Task: estimate the DFT-r2SCAN result for AlCrS3 (space group Pnma).
Answer: rms displacement u_rms of S along [100] at T = 298 K 0.096 Å, r.m.s. amplitude of vibration of sulfur parallel to the b axis at 298 K 0.086 Å and S c-axis RMS displacement at 298 K 0.094 Å